Computed values

PbP2Te4 in R-3m by r2SCAN+rVV10 => volume of the conventional unit cell (hexagonal axes) 587.8 Å³, number of atoms in the cell 21, volume per atom 27.99 Å³
trigonal MoSSe in P3m1, No. 156 by PBE+D3(BJ) => cell volume (Z = 4) 220.9 Å³, volume per atom 18.41 Å³
dhcp potassium in P6_3/mmc, No. 194 by PBE => unit cell volume 288.4 Å³, number of atoms in the cell 4
trigonal Pb2TiS3Se3 in P3m1, No. 156 by r2SCAN+D3(BJ) => volume of the conventional unit cell 218.1 Å³, number of formula units Z 1, volume per atom 24.23 Å³
hexagonal KBaBi intermetallic in P6_3/mmc, No. 194 by r2SCAN+rVV10 => cell volume V 239.9 Å³, number of formula units Z 2, volume per atom 39.98 Å³
BaNi2Sb2 in I4/mmm by r2SCAN => cell volume 229.4 Å³, number of formula units Z 2
tetragonal LiPd2Ag3 intermetallic in P4/mmm, No. 123 by r2SCAN => unit cell volume (6 atoms) 92.40 Å³, volume per atom 15.40 Å³
orthorhombic C2GeSi7 in Imm2, No. 44 by r2SCAN => volume of the conventional unit cell 321.9 Å³, number of formula units Z 2
hexagonal Ti3Nb2Sn3 intermetallic in P6_3/mcm, No. 193 by LDA => conventional cell volume 300.3 Å³, number of atoms in the cell 16, volume per atom 18.77 Å³
Dy2Cd3 in Cmcm by r2SCAN => volume of the conventional unit cell 500.4 Å³, number of formula units Z 4, volume per atom 25.02 Å³
rhombohedral MnBiSbTe4 in R3m, No. 160 by LDA => unit cell volume (hexagonal axes) 619.6 Å³, number of atoms in the cell 21, volume per atom 29.50 Å³
BaSr3Zn4In4 in Pm by PET-OMat-S (machine-learned potential) => unit cell volume 337.1 Å³, number of atoms in the cell 12
Heusler MnCo2Ge by r2SCAN => unit cell volume 183.8 Å³, number of formula units Z 4
monoclinic calcium tantalum oxynitride in Cc, No. 9 by r2SCAN+rVV10 => cell volume V (Z = 4) 245.2 Å³
monoclinic ordered Sr0.5Ca0.5Cu2S2 in P2_1/m, No. 11 by r2SCAN+rVV10 => volume of the conventional unit cell 344.8 Å³, number of atoms in the cell 20
tetragonal AuSiP2 in P-4m2, No. 115 by LDA => unit-cell volume 75.94 Å³, number of atoms in the cell 4, volume per atom 18.98 Å³
TiCo4Ga3 in Pmmm by r2SCAN => volume of the unit cell 94.47 Å³, number of formula units Z 1
triclinic ordered Si2.5Ge0.5C2 in P1, No. 1 by PBE => cell volume V 125.5 Å³, number of atoms in the cell 10
tetragonal calcium selenide (CaSe2) in I4/mcm, No. 140 by r2SCAN => unit cell volume 295.8 Å³, number of atoms in the cell 12
monoclinic cadmium hafnate in Cm, No. 8 by MACE-MPA-0 (machine-learned potential) => unit cell volume 257.5 Å³, number of atoms in the cell 20, volume per atom 12.88 Å³
triclinic CsHg intermetallic in P-1, No. 2 by HSE06 => volume of the conventional unit cell 422.7 Å³, number of formula units Z 4
Au4InGa in C2 by PBE => unit cell volume 231.2 Å³, number of atoms in the cell 12
trigonal titanium aluminum carbide (Ti6Al2C) in P-3m1, No. 164 by r2SCAN => conventional cell volume 138.7 Å³, number of formula units Z 1, volume per atom 15.41 Å³
orthorhombic potassium carbide (KC5) in Pmmm, No. 47 by r2SCAN => volume of the unit cell (Z = 4) 288.7 Å³
CoF3 in Ibam by r2SCAN+U => unit cell volume 212.8 Å³, number of atoms in the cell 16
triclinic Ba2Sr2Ni8V7SiO32 in P1, No. 1 by r2SCAN+U => unit cell volume (Z = 1) 618.8 Å³
cubic ordered Ba0.5Ca0.5Zr0.5Ti0.5O3 in F-43m, No. 216 by PBEsol => unit cell volume (40 atoms) 521.9 Å³
Ti3Nb3Pt2 in R32 by r2SCAN => unit cell volume (hexagonal axes) 396.5 Å³, number of formula units Z 3, volume per atom 16.52 Å³
rhombohedral lead tin telluride (PbSnTe2) in R-3m, No. 166 by r2SCAN+rVV10 => unit cell volume (hexagonal axes, 12 atoms) 395.9 Å³
monoclinic yttrium scandium gallium nitride (YSc2GaN4) in Cm, No. 8 by r2SCAN => unit cell volume 191.0 Å³, number of atoms in the cell 16
tetragonal yttrium oxyselenide in I4/mmm, No. 139 by r2SCAN => unit cell volume (10 atoms) 176.3 Å³
β-silicon carbide by PBE+D3 => cell volume 83.78 Å³, number of formula units Z 4, volume per atom 10.47 Å³